Calculated properties

With r2SCAN, we obtain for MgZn4S5 (space group R-3m) a cell volume V (hexagonal axes, 30 atoms) of 494.9 Å³.